Computed values

Q: What does DFT-HSE06 give for orthorhombic Ga₂Ru (space group #70) ((100) plane strained biaxially by -2%)?
A: The calculated minimum direct band gap is 1.596 eV, the strain-induced change in total energy is 14.49 meV per atom and the average of the two in-plane principal stresses (tension taken as positive) is -8.613 GPa.

Q: What does DFT-r2SCAN give for HgBeS2 (space group I-42d) (remark: signs depend on the cell's orientation)?
A: The SHG tensor component d14 is 27.0 pm/V.

Task: estimate the DFT-r2SCAN result for monoclinic Au₃Cu₂Pd₄ (space group #12).
Answer: Pd 4d orbital occupancy per atom 9.4, occupied Pd 4d band center relative to the Fermi level -2.30 eV, Cu 3d orbital occupancy per atom 9.8, occupied Cu 3d band center relative to the Fermi level -2.09 eV, Au 5d orbital occupancy per atom 9.7 and occupied Au 5d band center relative to the Fermi level -4.27 eV

Task: estimate the r2SCAN+U result for Pb2V5O12 (space group P2/c).
Answer: modulus of rigidity (G) 39.0 GPa, Young's modulus E 96.3 GPa, transverse contraction ratio 0.24, crystal density 5.66 g/cm^3, incompressibility K 41.7 GPa and universal anisotropic index 3.1